Formula & Space group & Case & Theory & Remark & Result \\
\hline
BaB2Se4 & Cccm & interstitial Ba & r²SCAN+rVV10 with HSE06 band edges & further charges may be stable & zero-phonon line for hole capture in charge state +1 1.60 eV; Franck–Condon shift for hole capture at charge +1 0.15 eV; emission peak energy for radiative hole capture in charge state +1 1.45 eV; FWHM at 300 K of the luminescence from hole capture by a centre of charge +1 0.21 eV \\
MoSi2-type Au2Al & - & antimony on the aluminum site (Sb_Al), 1/9 substitution & MACE-MPA-0 (machine-learned potential) & - & ΔE_sub 1.59 eV \\
Fm-3m LiBr(100) on Fd-3m MgIn2S4(100) & - & - & r²SCAN+rVV10 with HSE06 band edges & - & valence band discontinuity ΔE_v (positive if higher in the film) 0.118 eV; conduction band discontinuity ΔE_c (positive if higher in the film) 3.52 eV \\
SrCo2(AsO4)2 & R-3, #148 & T = 300 K & r²SCAN+U & - & median free path of the heat carriers 1.2 nm; median velocity of the phonons responsible for heat conduction 1.8 km/s; median lifetime of heat-carrying phonons 0.75 ps \\
NiFeAl2S5 & C2/m & - & r²SCAN+rVV10 & - & magnetic moment 0.04 μ_B/atom \\
ScInSe2 & R-3m & - & HSE06 & - & calculated direct gap E_g^dir 1.52 eV \\
Cu6MnTaSe8 & F-43m & - & r²SCAN shifted to the HSE06 gap & - & static index of refraction (electronic only) 3.21; high-frequency dielectric constant ε_∞ 10.3; 589 nm refractive index 2.81; direct absorption onset at α = 1 μm⁻¹ 0.78 eV; calculated optical absorption onset relative to E_g 0.20 eV; direct absorption onset at α = 10 μm⁻¹ 1.17 eV \\
Cu3Zn2 & C2/m, #12 & - & r2SCAN & - & Cu 3d partial density of states at the Fermi level per eV per Cu atom 0.072; Zn 3d partial density of states at the Fermi level per eV per Zn atom 0.007 \\
SrCo2GeN(1 1 2) & Cmcm, #63 & top layer Co, then Ge & r2SCAN & - & γ_surf 1.03 J/m^2 \\
Pa8ZrS17 & C2/m, #12 & - & r2SCAN & - & electronic density of states at the Fermi level N(E_F) 0.66 per eV per atom \\
melt-quenched amorphous Te62Ga17Sb15Se6 & - & - & r²SCAN+rVV10 & a learned potential made the glass; this method failed its lab check; its conductivities tend to be low & harmonic Allen-Feldman heat conductivity at 300 K 0.143 W/m·K; thermal diffusivity a (T = 300 K) 0.120 mm²/s \\
Ta2RuPd & P4/mmm, #123 & - & r2SCAN & - & reflectivity for light of wavelength 450 nm 57 %; reflectivity for light of wavelength 550 nm 59 %; reflectivity for light of wavelength 633 nm 59 %; reflectivity for light of wavelength 650 nm 59 % \\
Mn2FeGaO6 & P1, #1 & - & r²SCAN+U & - & C45 -1.0 GPa; C46 -8.6 GPa; C56 9.7 GPa \\
Nb12CuSn3 & Pmmm, #47 & - & r2SCAN & - & real part of the dielectric function at 633 nm -4.4; imaginary part of the dielectric function at 633 nm 28 \\
Li2Ni(PO4)F & Pnma, #62 & - & r²SCAN+U & - & closest P–O contact distance 1.53 angstrom; closest Li–F contact distance 1.85 angstrom; closest Li–O contact distance 1.97 angstrom; closest Ni–O contact distance 2.01 angstrom \\
Mg4SSe3 & Amm2, #38 & +1.2% (001) biaxial strain & r2SCAN & - & volume per atom 25.4 Å3/atom \\